[r²SCAN+rVV10 with HSE06 band edges] Cd2SeS [P3m1], interstitial Se: zero-phonon line energy E_ZPL for capture of an electron by the defect with charge +1 = 1.27 eV, Franck–Condon shift for electron capture at charge +1 = 0.40 eV, mean phonon energy of the q → q − 1 electron-capture transition with q = +1 = 24 meV, classical barrier for nonradiative electron capture in the +1 charge state = 0.48 eV, luminescence band maximum for radiative capture of an electron by the defect with charge +1 = 0.87 eV, emission FWHM at 300 K for electron capture in charge state +1 = 0.35 eV
[r²SCAN+rVV10 with HSE06 band edges] 2H-S2Sn [P-3m1, #164], tin self-interstitial (Sn_i) (remark: further charges may be stable): zero-phonon line energy E_ZPL for capture of an electron by the defect with charge +3 = 1.58 eV, Franck–Condon shift for electron capture at charge +3 = 0.18 eV, mean phonon energy of the q → q − 1 electron-capture transition with q = +3 = 32 meV, Huang–Rhys factor (lower bound) for electron capture in the +3 charge state = 5.6, luminescence band maximum for radiative capture of an electron by the defect with charge +3 = 1.40 eV